r²SCAN+U gives TiZr3F15 in C2/c an absolute difference between majority- and minority-spin VBM energies of 4.12 eV and an opposite-spin conduction band edge above the CBM of 0.22 eV.
r²SCAN+U predicts that Cr2CuSrO8 in P-1 has an absolute difference between majority- and minority-spin VBM energies of 0.10 eV and an opposite-spin conduction band edge above the CBM of 0.71 eV.
r²SCAN+U gives MoGaSr2O6 in P21/c an absolute difference between majority- and minority-spin VBM energies of 1.58 eV and an opposite-spin conduction band edge above the CBM of 0.60 eV.
r²SCAN+rVV10 gives C8H24N6NiO4 in P-1 an absolute difference between majority- and minority-spin VBM energies of 1.26 eV and an opposite-spin conduction band edge above the CBM of 0.08 eV.
r²SCAN+rVV10 gives Pa2CsCl8 in P-1 an absolute difference between majority- and minority-spin VBM energies of 3.82 eV and an opposite-spin conduction band edge above the CBM of 0.85 eV.
r²SCAN+rVV10 gives VFr2Se3 in Cmcm an absolute difference between majority- and minority-spin VBM energies of 0.09 eV and an opposite-spin conduction band edge above the CBM of 0.61 eV.
r²SCAN+U+rVV10 gives Co(HSeO3)2·2H2O in P21/c an absolute difference between majority- and minority-spin VBM energies of 0.22 eV and an opposite-spin conduction band edge above the CBM of 0.52 eV.
r²SCAN+U+rVV10 predicts that CoZnCs6O5 in Cm has an absolute difference between majority- and minority-spin VBM energies of 0.20 eV and an opposite-spin conduction band edge above the CBM of 0.15 eV.
r²SCAN+U predicts that Li2BaNpF8 in C2 has an absolute difference between majority- and minority-spin VBM energies of 1.99 eV and an opposite-spin conduction band edge above the CBM of 0.85 eV.
DFT-r2SCAN predicts that AmSrRaSbO6 in P-1 has an absolute difference between majority- and minority-spin VBM energies of 2.52 eV and an opposite-spin conduction band edge above the CBM of 1.39 eV.
DFT-r2SCAN predicts that ScBa2F8 in C2/m has an absolute difference between majority- and minority-spin VBM energies of 0.02 eV and an opposite-spin conduction band edge above the CBM of 6.09 eV.
DFT-r2SCAN predicts that Na4CePu3S8 in R-3m has an absolute difference between majority- and minority-spin VBM energies of 2.18 eV and an opposite-spin conduction band edge above the CBM of 0.96 eV.
DFT-r2SCAN gives BaRh(SO4)2 in P-1 an absolute difference between majority- and minority-spin VBM energies of 0.06 eV and an opposite-spin conduction band edge above the CBM of 0.14 eV.
r²SCAN+rVV10 gives SnNpCsSe3 in P21/m an absolute difference between majority- and minority-spin VBM energies of 0.93 eV and an opposite-spin conduction band edge above the CBM of 0.06 eV.
r²SCAN+U predicts that V2Li4F9 in P-3c1 has an absolute difference between majority- and minority-spin VBM energies of 4.06 eV and an opposite-spin conduction band edge above the CBM of 1.87 eV.
DFT-r2SCAN gives Ba2Eu(AsO4)2 in R-3m an absolute difference between majority- and minority-spin VBM energies of 4.71 eV and an opposite-spin conduction band edge above the CBM of 0.12 eV.
DFT-r2SCAN predicts that EuAt2·2H2O in C2/c has an absolute difference between majority- and minority-spin VBM energies of 1.59 eV and an opposite-spin conduction band edge above the CBM of 0.26 eV.
r²SCAN+U gives Zn3Mn2Si4O14 in C2/c an absolute difference between majority- and minority-spin VBM energies of 0.76 eV and an opposite-spin conduction band edge above the CBM of 0.96 eV.
DFT-r2SCAN predicts that YbFr3F6 in R-3m has an absolute difference between majority- and minority-spin VBM energies of 0.96 eV and an opposite-spin conduction band edge above the CBM of 2.88 eV.
r²SCAN+rVV10 predicts that Y3CeK4Te8 in R-3m has an absolute difference between majority- and minority-spin VBM energies of 0.71 eV and an opposite-spin conduction band edge above the CBM of 0.04 eV.
r²SCAN+rVV10 predicts that C12H11Br2CuN3 in P21 has an absolute difference between majority- and minority-spin VBM energies of 0.02 eV and an opposite-spin conduction band edge above the CBM of 1.15 eV.
DFT-r2SCAN predicts that Ba7IrB6O18 in R-3 has an absolute difference between majority- and minority-spin VBM energies of 0.20 eV and an opposite-spin conduction band edge above the CBM of 2.56 eV.
r²SCAN+rVV10 gives U3AcRb4Te8 in R-3m an absolute difference between majority- and minority-spin VBM energies of 1.55 eV and an opposite-spin conduction band edge above the CBM of 0.35 eV.
r²SCAN+U predicts that Fe3O2F4 in C2/m has an absolute difference between majority- and minority-spin VBM energies of 1.22 eV and an opposite-spin conduction band edge above the CBM of 0.09 eV.